Computed values

formula	symmetry	system	lab value	theory	remark	result
Ca4AuIn	P21/m	-	-	r²SCAN	-	unscreened Drude plasma energy 2.29 eV; smallest principal value of unscreened ħω_p 2.04 eV; lowest volume plasmon energy Ep 10.36 eV; localized surface plasmon resonance quality factor −ε1/ε2 at 633 nm 0.65; solar absorptance of an opaque sample 37 %; fraction of daylight transmitted by a 10-nm-thick film 40 %
Rb₂Bi₂(SeO₃)₃F₂	Cm, no. 8	hole-type charge carriers	-	HSE06+SOC	-	max. power factor/τ (T = 300 K) 7.8 ×10¹⁰ W/(m K² s); max. power factor/τ (T = 600 K) 11 ×10¹⁰ W/(m K² s); max. power factor/τ (T = 900 K) 11 ×10¹⁰ W/(m K² s)
Sr2Rh4IrSn3	P-4m2	-	-	r²SCAN	-	enthalpy of formation -0.52 eV per atom
GaIF	P1̄, no. 2	-	-	r2SCAN+rVV10 shifted to the HSE06 gap	-	refractive index extrapolated to infinite wavelength 1.94; high-frequency relative permittivity 3.78; index of refraction n for 589 nm light 2.02; birefringence Δn at long wavelengths 0.526; birefringence Δn at 589 nm 0.628; Abbe number Vd 16
β-zinc diphosphide	P2₁/c, no. 14	-	-	r2SCAN+SOC	The undoped crystal's own electrons and holes change the coefficient by 10 μV/K or more up to 10¹⁸ per cm³ at 900 K, and the second set's often at heavier doping and lower temperature too. Those values hang on the gap, and on giving electrons and holes the same relaxation time. r2SCAN usually makes a gap too narrow. HSE06 gives these bands a gap of 1.45 eV	intrinsic Seebeck coefficient at 600 K 12 μV/K; intrinsic Seebeck coefficient at 900 K 7 μV/K
LiBa₄GaSb₄ (lithium barium gallium antimonide)	I222, no. 23	-	-	r2SCAN+rVV10	-	net magnetic moment μ 0.00 μ_B/atom
Sc₃PtN (scandium platinum nitride)	Pnma, no. 62	-	-	r²SCAN	-	L* value 64; CIELAB a* 1; b* value -1; CIE 1976 a,b chroma 1
intermetallic Ta₃Fe₂	P4/mmm, no. 123	-	-	r²SCAN	-	Ta 5d PDOS at EF (states/eV/Ta atom) 0.59; Fe 3d PDOS at EF (states/eV/Fe atom) 0.43
BaAu10Bi	Pmmm	-	-	r²SCAN	-	density of states at the Fermi energy including spin-orbit interaction 0.42 per eV per atom
hexagonal MoTe₂ (0001)/cubic ZrO₂ (111), coincidence cell 2	-	-	-	r2SCAN+rVV10 with HSE06 band edges	-	valence band offset (MoTe₂ relative to ZrO₂) 2.73 eV; conduction band offset (MoTe₂ relative to ZrO₂) -1.06 eV
intermetallic YNiZn₄	P6̄m2, no. 187	-	-	r²SCAN	-	compression modulus 105 GPa
MgIrP (magnesium iridium phosphide)	Pnma, no. 62	-	-	r²SCAN	-	mean net atomic charge of Mg from Bader analysis 1.67 e; mean net atomic charge of Ir from Bader analysis -1.05 e; mean net atomic charge of P from Bader analysis -0.62 e
MgCdHfTe₄ (magnesium cadmium hafnium telluride)	I4̄, no. 82	-	-	r2SCAN+rVV10	-	modulus of rigidity 11 GPa; E-modulus 28 GPa
CsCeF₅ (cesium cerium fluoride)	Immm, no. 71	-	-	r²SCAN	-	nearest-neighbour Ce–F distance 2.10 Å; nearest-neighbour Cs–F distance 2.95 Å
ZrNbSb (zirconium niobium antimonide)	I4/mmm, no. 139	+1% biaxial strain in the (100) plane	-	PET-MAD-S 1.6 (machine-learned potential)	-	frequency of the lowest Γ-point optical mode (negative values denote imaginary frequencies) 77.44 cm-1
RbHgScF₆ (rubidium mercury scandium fluoride)	P312, no. 149	-	-	N12	doubtful	hole effective mass (harmonic mean over directions) 7.130 m_e
lanthanum niobate	P2/c, no. 13	-	-	PBEsol	-	θD from elastic constants 436.1 K
Li₂DyZrF₈ (lithium dysprosium zirconium fluoride)	I4̄, no. 82	Li vacancy diffusion, ion charge: 1, path: the easiest	-	r2SCAN on a learned potential's paths	-	E_mig 0.51 eV
intermetallic Fe₅Co₃Pd₂	P4/mmm, no. 123	-	-	r²SCAN	-	frequency of the lowest Γ-point optical mode (negative values denote imaginary frequencies) 68.75 cm-1
tin(IV) sulfide	I4̄2d, no. 122	-	SnS2 (P-3m1): cohesive energy = 3.49 eV per atom (heats of formation), density = 4.5 g/cm³ (288 to 298 K); SnS2 (berndtite, P-3m1): formation enthalpy = -36.7 kcal/mol, or -0.53 eV/atom	r2SCAN+rVV10	-	E_above_hull 108 meV/atom; atomization energy per atom 3.62 eV per atom; calculated density 3.74 g/cc; energy of formation including the spin-orbit interaction -0.410 eV per atom
intermetallic Sc₄MgPt₅	P4/mmm, no. 123	-	-	r²SCAN	-	ε″ (interband, 3 eV) 3.8; ε″ (interband, 5 eV) 16
Ac₆MoO₁₂ (actinium molybdenum oxide)	R3̄, no. 148	-	-	HSE06	-	theoretical minimum direct band gap 3.63 eV; theoretical band gap including spin-orbit coupling 3.50 eV; theoretical smallest direct gap including spin–orbit coupling (SOC) 3.53 eV
FeNiGa2	P4/mmm	-	-	r²SCAN	-	enthalpy of formation -0.20 eV per atom
zinc germanium oxide glass (Ge/(Zn+Ge) = 0.2)	-	-	-	r2SCAN+rVV10	a learned potential made the glass	harmonic lattice specific heat CV at 100 K 0.238 J/(g K); harmonic lattice specific heat CV at 150 K 0.333 J/(g K); harmonic lattice specific heat CV at 200 K 0.405 J/(g K); harmonic lattice specific heat CV at 250 K 0.458 J/(g K); harmonic lattice specific heat CV at room temperature 0.497 J/(g K); harmonic lattice specific heat CV at 400 K 0.547 J/(g K)
Sc6As3P2S	C2/m	-	-	r²SCAN	-	elastic modulus c46 -7.9 GPa
Ir₂HfSi (iridium hafnium silicide)	Pnma, no. 62	-	-	r²SCAN	-	intermediate-to-maximum principal plasma frequency ratio 0.94; solar absorptivity of a planar surface 47 %; visible light transmittance of a film 200 nm thick 0.00 %; localized surface plasmon resonance quality factor −ε1/ε2 at 555 nm 0.00; reflectivity at 555 nm 47 %; difference in %R between polarizations (λ = 555 nm) 14 points
intermetallic HfNbSn₄	I4/mcm, no. 140	-	-	r²SCAN	-	ε″ (interband, 3 eV) 18; ε″ (interband, 5 eV) 12
KMn(CN)₃	P2₁/c, no. 14	-	-	r²SCAN	-	modulus of rigidity 12.4 GPa; E-modulus 32.1 GPa; Poisson ratio 0.30; calculated density 2.28 g/cc; B 26.3 GPa; Ranganathan–Ostoja-Starzewski anisotropy index 2.1
Pd₁₄AgGe (palladium silver germanide)	Amm2, no. 38	-	-	r²SCAN	-	per-atom electron population of the occupied Pd(4d) states 9.3; normalized first moment of the occupied Pd 4d projected density of states about EF -2.49 eV; per-atom electron population of the occupied Ag(4d) states 9.8; normalized first moment of the occupied Ag 4d projected density of states about EF -4.59 eV; per-atom electron population of the occupied Ge(4s) states 1.5; normalized first moment of the occupied Ge 4s projected density of states about EF -8.92 eV
ZrPSe	Immm	-	-	r²SCAN	-	L* value 69; CIELAB a* -1; b* value -6; CIE 1976 a,b chroma 6
MnPd₈Sb₂ (manganese palladium antimonide)	Imm2, no. 44	-	-	r²SCAN	-	highest spin moment in any atom-centred sphere 4.29 μB
Y₂Ru₃Si (yttrium ruthenium silicide)	P6₃/mmc, no. 194	-	-	r²SCAN	-	magnetisation μ0M 0.21 T; DOS spin polarization at EF -15 %